Calculated properties

crystal, symmetry, theory, remark, result
Mg4Ba4AsP3O2, "Amm2, no. 38", r²SCAN, -, volume of the unit cell 635.2 Å³; number of atoms in the cell 28
PdO2, "R-3m, no. 166", PBE, -, volume of the unit cell (hexagonal axes) 127.4 Å³; number of formula units Z 3; volume per atom 14.15 Å³
Ga4Cu4Sc3, "Immm, no. 71", r²SCAN, -, volume of the unit cell 352.4 Å³; number of atoms in the cell 22
SnZn3SeTe3, "R3m, no. 160", MACE-MPA-0 (machine-learned potential), -, "volume of the unit cell (hexagonal axes, 24 atoms) 595.5 Å³; volume per atom 24.81 Å³"
Co3YSi2, "Imma, no. 74", r²SCAN, -, volume of the unit cell (24 atoms) 319.0 Å³; volume per atom 13.29 Å³
SbVO4, "Pbcn, no. 60", r²SCAN, -, volume of the unit cell 318.5 Å³; number of formula units Z 4
La2CaS3F2, "I4/mmm, no. 139", r²SCAN, -, volume of the unit cell 328.3 Å³; number of formula units Z 2; volume per atom 20.52 Å³
TiAsTe, "Immm, no. 71", r2SCAN+rVV10, -, volume of the unit cell (12 atoms) 240.6 Å³
Sn2VSe6, "P-31m, no. 162", rVV10, not the ground state; doubtful, volume of the unit cell (Z = 1) 227.9 Å³; volume per atom 25.32 Å³
Sc2Lu2S4Br3Cl, "Fmm2, no. 42", rVV10, -, volume of the unit cell (48 atoms) 1260 Å³
CuCo2Hf, "P4/mmm, no. 123", r²SCAN, -, volume of the unit cell 51.32 Å³; number of atoms in the cell 4
TlHgFeF6, P-31c, r2SCAN+U, -, volume of the unit cell 324.7 Å³; number of formula units Z 2
beta-Mg3As2, -, PBEsol, -, volume of the unit cell (Z = 1) 105.0 Å³; volume per atom 21.00 Å³
BaSrCaLaTe4, P2/m, PET-OMAD-S (machine-learned potential), -, volume of the unit cell (8 atoms) 280.1 Å³
PtGa2, "P4/mmm, no. 123", LDA, -, volume of the unit cell (Z = 1) 52.14 Å³
Gd2Cs3Cl9, "P-3m1, no. 164", r2SCAN+rVV10, -, volume of the unit cell (14 atoms) 450.2 Å³
NiV, "Cmmm, no. 65", HSE06, doubtful: it relaxed to a cell whose proportions differ from the given one's by over 8%, volume of the unit cell (Z = 4) 93.38 Å³; volume per atom 11.67 Å³
B20 OsSi, -, r2SCAN+rVV10, -, volume of the unit cell (8 atoms) 106.9 Å³
SrRh4Ga6, P-6m2, r²SCAN, -, volume of the unit cell 183.0 Å³; number of atoms in the cell 11
NF3, "P213, no. 198", r2SCAN+rVV10, -, volume of the unit cell 231.4 Å³; number of formula units Z 4
Si6HBr, "R3m, no. 160", optB86b-vdW, -, "volume of the unit cell (hexagonal axes, Z = 3) 502.6 Å³"
AlGa2As2Sb, "P3m1, no. 156", PBE+D3(BJ), -, volume of the unit cell (Z = 1) 149.2 Å³
ZnSeO4, "I-4, no. 82", r²SCAN, -, volume of the unit cell 200.6 Å³; number of atoms in the cell 12
AgCoSi2, "Pmn21, no. 31", PBE, -, volume of the unit cell 114.0 Å³; number of atoms in the cell 8; volume per atom 14.25 Å³
SnZrBa2O6, "Fm-3m, no. 225", PET-OMAD-S (machine-learned potential), -, volume of the unit cell (40 atoms) 572.3 Å³; volume per atom 14.31 Å³
Mg3Ga2Se6, R3, r2SCANh, -, volume of the unit cell (hexagonal axes) 872.2 Å³; number of atoms in the cell 33; volume per atom 26.43 Å³
Cu4Ge, "P4/nbm, no. 125", HSE06, -, volume of the unit cell (Z = 2) 138.1 Å³
Bi2Ba4O, "I4mm, no. 107", PBE, -, volume of the unit cell (14 atoms) 536.2 Å³
A15 Mo3Si, -, PET-OMat-S (machine-learned potential), -, volume of the unit cell 117.9 Å³; number of atoms in the cell 8; volume per atom 14.74 Å³
CsRbAlF6, P3m1, r²SCAN, -, volume of the unit cell 151.7 Å³; number of atoms in the cell 9; volume per atom 16.85 Å³
NbVCN, "P3m1, no. 156", PBE, -, volume of the unit cell 40.52 Å³; number of atoms in the cell 4
Au2Rh4Sc2B, "I4/mmm, no. 139", r²SCAN, -, volume of the unit cell 267.6 Å³; number of atoms in the cell 18